Formula  Space group  Theory  Result
YHfCu  P4/nmm  optB88-vdW  volume of the unit cell 132.9 Å³; number of formula units Z 2
Bi3W  P4/nmm  r²SCAN+rVV10  volume of the unit cell (80 atoms) 2319 Å³